Computed values

* Ca2PdAu6 (P-3m1): r2SCAN E above hull 29 meV atom⁻¹, cohesive energy 3.76 eV/atom, electronic density of states at the Fermi level N(EF) 0.27 per eV per atom, unrenormalized Sommerfeld coefficient γ0 5.76 mJ/(mol K²), mass density 12.43 g cm⁻³, ΔEf with SOC -0.568 eV/atom
* Mg5Ag2Ga5 (C2/m): r2SCAN E above hull 63 meV atom⁻¹, cohesive energy 2.48 eV/atom, electronic density of states at the Fermi level N(EF) 0.30 per eV per atom, unrenormalized Sommerfeld coefficient γ0 8.4 mJ/(mol K²), mass density 5.01 g cm⁻³
* CaSe2 (I4/mcm): r2SCAN entropy of lattice vibrations at 50 K 12.9 J/(mol K), entropy of lattice vibrations at 100 K 40.8 J/(mol K), entropy of lattice vibrations at 200 K 83.4 J/(mol K), entropy of lattice vibrations at 298 K 111.3 J/(mol K), entropy of lattice vibrations at 600 K 162.3 J/(mol K), entropy of lattice vibrations at 1000 K 200.4 J/(mol K)
* triclinic Mg2B2O5: r²SCAN, quasi-harmonic to first order, at constant pressure, with the electrons' part, if any CP (r²SCAN, T = 300 K) 137.7 J/(mol K)
* BaTi2As2O (P4/mmm): r2SCAN E above hull 0.0 meV atom⁻¹, cohesive energy 5.15 eV/atom, electronic density of states at the Fermi level N(EF) 0.12 per eV per atom, unrenormalized Sommerfeld coefficient γ0 1.68 mJ/(mol K²), mass density 5.48 g cm⁻³
* Mg2Co2Sn (P4/mbm): PBEsol+DMFT Sommerfeld parameter γ 21.845 mJ/(mol K²)
* CdI2-type VTe2, shear strain of +2.25% between the [1-100] and [11-20] directions: PBEsol+DMFT Sommerfeld parameter γ 18.273 mJ/(mol K²)
* Sc2InAl2 (Cmmm): r2SCAN E above hull 15 meV atom⁻¹, cohesive energy 4.05 eV/atom, electronic density of states at the Fermi level N(EF) 0.55 per eV per atom, unrenormalized Sommerfeld coefficient γ0 6.55 mJ/(mol K²), mass density 4.33 g cm⁻³
* ScZrNiZn (P4mm): PBEsol+DMFT Sommerfeld parameter γ 6.232 mJ/(mol K²)
* Hf2RhAl3 (P63/mmc): r2SCAN E above hull 0.0 meV atom⁻¹, cohesive energy 5.57 eV/atom, electronic density of states at the Fermi level N(EF) 0.64 per eV per atom, unrenormalized Sommerfeld coefficient γ0 9.06 mJ/(mol K²), mass density 8.98 g cm⁻³, ΔEf with SOC -0.744 eV/atom
* Li2Ta4O11 (R-3c): r²SCAN+rVV10, harmonic, at constant volume lattice specific heat at 298 K in the harmonic approximation (r2SCAN) 318 J/(mol K)
* RhPtGaAl (P4mm): r2SCAN E above hull 104 meV atom⁻¹, cohesive energy 5.22 eV/atom, electronic density of states at the Fermi level N(EF) 0.38 per eV per atom, unrenormalized Sommerfeld coefficient γ0 3.60 mJ/(mol K²), mass density 11.72 g cm⁻³, ΔEf with SOC -0.814 eV/atom